orthorhombic Y2Sc5Ni2 (space group Cmce, No. 64)
functional: DFT-r2SCAN
unit-cell volume: 826.2 Å³
number of formula units Z: 4
volume per atom: 22.95 Å³

rhombohedral Ca2Mg2Cu (space group R-3m, No. 166)
functional: DFT-PBEsol
unit-cell volume (hexagonal axes): 376.2 Å³
number of atoms in the cell: 15
volume per atom: 25.08 Å³

Ge4Bi3SbTe10 (space group Pm)
functional: DFT-PBE
unit-cell volume (Z = 1): 607.2 Å³
volume per atom: 33.73 Å³

rhombohedral CdYAsSe (space group R3m, No. 160)
functional: mBEEF
unit-cell volume (hexagonal axes): 383.7 Å³
number of atoms in the cell: 12

Sr3LaMn2O8 (space group Amm2)
functional: DFT-r2SCAN
unit-cell volume: 368.5 Å³
number of atoms in the cell: 28

orthorhombic Mg3RuPd2InPb2 (space group Amm2, No. 38)
functional: DFT-PBEsol
unit-cell volume (Z = 2): 343.2 Å³

rhombohedral scandium aluminate (space group R32, No. 155)
functional: optB88-vdW
unit-cell volume (hexagonal axes): 309.6 Å³
number of atoms in the cell: 30

orthorhombic Y3Pd2Ga9 (space group Immm, No. 71)
functional: DFT-r2SCAN
unit-cell volume: 503.2 Å³
number of formula units Z: 2

CaLaTi2O6 (space group Fm-3m)
functional: DFT-PBE
unit-cell volume: 483.8 Å³
number of atoms in the cell: 40

Ge2HfSiN4O2 (space group P1)
functional: DFT-PBE
unit-cell volume (10 atoms): 151.2 Å³

cubic Mg3Ag3Ga8 (space group Pm-3m, No. 221)
functional: DFT-r2SCAN
unit-cell volume: 270.9 Å³
number of formula units Z: 1

orthorhombic CuNiVO4 (space group Cmcm, No. 63)
functional: DFT-r2SCAN
unit-cell volume: 297.1 Å³
number of formula units Z: 4
volume per atom: 10.61 Å³

hexagonal RaSnO3 (space group P63/mmc, No. 194)
functional: r2SCAN+rVV10
unit-cell volume: 309.4 Å³
number of formula units Z: 4
volume per atom: 15.47 Å³

tetragonal Ti3VCo4 (space group P4/mmm, No. 123)
functional: DFT-PBEsol
unit-cell volume (Z = 1): 99.43 Å³

Zr2CSb (space group R-3m)
functional: DFT-r2SCAN
unit-cell volume (hexagonal axes, Z = 3): 219.3 Å³

triclinic AgZnAlO3 (space group P1, No. 1)
functional: DFT-r2SCAN
unit-cell volume: 881.4 Å³
number of formula units Z: 13